Q: What does r²SCAN+rVV10 give for Pb6BiSb2I3 (space group C2/m)?
A: The principal EFG component V_zz at the Bi site is -13.4 ×10²¹ V/m², the Bi-site field-gradient asymmetry parameter is 0.01, the magnitude of e²qQ/h at the Bi site is 136 MHz, the Bi NQR frequency ν_NQR (highest line) is 22.7 MHz, the principal EFG component V_zz at the Sb site is -4.83 ×10²¹ V/m² and the Sb-site field-gradient asymmetry parameter is 0.01.